Computed values

Calculations on Ge2Sn2Si3C in Amm2 with GGA-PBEsol (remark: doubtful: the cell and its end members may not have kept one structure) yield a mixing energy relative to Ge2Si5C and Ge2Sn5C in the Amm2 structure of 10.53 meV atom⁻¹.